Calculated properties

compound; space group; method; bulk elastic modulus [GPa]
ordered RuSb1.5As0.5; Pm; DFT (r2SCAN); 132
ordered In0.25Al0.75P; I4/mmm; DFT-PBEsol; 101